DFT results

Compound	Symmetry	Functional	Result
CoCu₂SiS₄	I-42m	r2SCAN meta-GGA	avg. spin mag. moment per Co (own + induced) 2.93 Bohr magnetons
VNbO₄	C2	r2SCAN+U	avg. spin mag. moment per V (own + induced) 2 Bohr magnetons
VO(SO4)·6H2O	P-1	r2SCAN+U+rVV10	avg. spin mag. moment per V (own + induced) 1 Bohr magnetons
C₁₆H₁₂Cl₂CoN₈	P-1	r2SCAN+rVV10	avg. spin mag. moment per Co (own + induced) 3 Bohr magnetons
W₂ZnCuO₈	P1	r2SCAN+U	avg. spin mag. moment per Cu (own + induced) 1 Bohr magnetons
IrAcRa₂O₆	C2/m	r2SCAN meta-GGA	avg. spin mag. moment per Ir (own + induced) 1.98 Bohr magnetons
CaGe₂NbO₇	C2	r2SCAN meta-GGA	avg. spin mag. moment per Nb (own + induced) 1 Bohr magnetons
IrAg₂F₈	C2/m	r2SCAN meta-GGA	avg. spin mag. moment per Ag (own + induced) 0.60 Bohr magnetons; avg. spin mag. moment per Ir (own + induced) 1.78 Bohr magnetons
AuCuO₂	C2/m	r2SCAN meta-GGA	avg. spin mag. moment per Cu (own + induced) 0.30 Bohr magnetons
VMnF₅	Immm	r2SCAN+U	avg. spin mag. moment per Mn (own + induced) 5 Bohr magnetons; avg. spin mag. moment per V (own + induced) 2 Bohr magnetons
Ba3Mn2ScO9	P63/mmc	r2SCAN meta-GGA	avg. spin mag. moment per Mn (own + induced) 2.49 Bohr magnetons
CaLaCrTiO6	Pc	r2SCAN+U	avg. spin mag. moment per Cr (own + induced) 3 Bohr magnetons
Al₃Ru₄Cr	P4/mmm	r2SCAN meta-GGA	avg. spin mag. moment per Cr (own + induced) 1.39 Bohr magnetons
MoMnN₂	P6₃/mmc	r2SCAN meta-GGA	avg. spin mag. moment per Mn (own + induced) 4.83 Bohr magnetons
FeSbO2Br	P21	r2SCAN+U+rVV10	avg. spin mag. moment per Fe (own + induced) 4 Bohr magnetons
Ni8IrS8	Fm-3m	r2SCAN meta-GGA	avg. spin mag. moment per Ni (own + induced) 0.43 Bohr magnetons